Simulation summary

In experiments on Eu2SiO4 (Pnma), the saturation moment per atom is 1.86 μB (orthorhombic, single crystal, 0 K). According to DFT-r2SCAN, orthorhombic Eu2SiO4 has a volume magnetization μ0M of 1.70 T and an energy by which FM order is favored over the best competing order of 6 meV per magnetic atom.
According to r2SCAN+U, Li4FeO(PO4)2 [C2/m] has a volume magnetization μ0M of 0.28 T and a Fermi-level spin polarization of 100 %.
At the r2SCAN+U level, Ag5Cu3HP4O16 [C2/c] shows a volume magnetization μ0M of 0.034 T.
According to DFT-r2SCAN, AgPuF6 [R-3] has a volume magnetization μ0M of 0.24 T.
According to r2SCAN+U, Ga2V3O8 (gallium vanadium oxide) [C2/c] has a volume magnetization μ0M of 0.083 T.
At the r2SCAN+U level, K3Ag2CrF9 (potassium silver chromium fluoride) [P-3m1] shows a volume magnetization μ0M of 0.20 T and a Fermi-level spin polarization of -100 %.
At the r2SCAN+U+rVV10 level, Mo(SO4)2 [P-1] shows a volume magnetization μ0M of 0.16 T.
At the r2SCAN+U level, U2NpO6 [P-3m1] shows a volume magnetization μ0M of 0.67 T.
At the DFT-r2SCAN level, Gd2YMg3Rh2Cu [Amm2] shows a volume magnetization μ0M of 0.93 T and a Fermi-level spin polarization of 3 %.
According to r2SCAN+rVV10, Y6CoSb2 (yttrium cobalt antimonide) [P-62m] has a volume magnetization μ0M of 0.17 T and a Fermi-level spin polarization of 33 %.
According to DFT-r2SCAN, Na4LiPa3S8 (sodium lithium protactinium sulfide) [R-3m] has a volume magnetization μ0M of 0.13 T and a Fermi-level spin polarization of 100 %.
According to DFT-r2SCAN, K3Tl2CaO6 (potassium thallium calcium oxide) [C2/m] has a volume magnetization μ0M of 0.061 T.